First-principles data

## Sn3Ge3P8 (P-6)
MACE-MPA-0 (machine-learned potential) results
unit cell volume (14 atoms): 386.1 Å³

## CoSc₃O₇ (Amm2)
DFT (r2SCAN) results
cell volume: 460.7 Å³
number of formula units Z: 4

## C₁₂H₂₀N₂O₂S (P2₁)
r²SCAN+rVV10 results
cell volume (Z = 2): 669.7 Å³

## Li₃Ga (Fm3̄m)
PW91 results
volume of the unit cell (16 atoms): 259.8 Å³

## Sr₂GeAs₂ (P2₁/c)
PBEsol+D3(BJ) results
volume of the conventional unit cell: 513.4 Å³
number of formula units Z: 4
volume per atom: 25.67 Å³

## Li₂Mn₅Si₅O₁₆ (P1)
r²SCAN+U results
volume of the conventional unit cell: 366.5 Å³
number of atoms in the cell: 28

## Ca₁₂Au₅N₂ (C2/m)
DFT (r2SCAN) results
cell volume V: 1060 Å³
number of atoms in the cell: 38

## YIn2N3 (Immm)
PET-OMAD-S+D3(BJ) (machine-learned potential) results
unit cell volume: 154.2 Å³
number of atoms in the cell: 12

## Fe₂Co₃PdPt (Cm)
DFT (PBEsol) results
unit cell volume: 169.3 Å³
number of formula units Z: 2

## Ta₂WSi₆ (C222)
DFT (PBE) results
cell volume V (18 atoms): 256.3 Å³

## CoRhAg₂Te₈ (C2/m)
SevenNet-0 (machine-learned potential) results
unit cell volume (Z = 2): 646.3 Å³

## Hf₂Se₃S (Cm)
PET-MAD-S 1.6+D3(BJ) (machine-learned potential) results
unit cell volume: 294.5 Å³
number of formula units Z: 2